DFT results

Compound & Space group & Functional & Smallest separation ΔE_min to the next band for near-edge hole states [eV] & Smallest principal effective mass of holes [mₑ] & Hole effective mass in the heaviest direction [mₑ] & Magnitude of the exchange splitting of the valence band edge [eV] & Energy separation to the next band at the valence band maximum [eV] \\
\hline
tetragonal Sr2MgH4F2 & I4/mmm, #139 & r2SCAN & 1.37 & 0.90 & 1.08 & 0.00 & 1.53 \\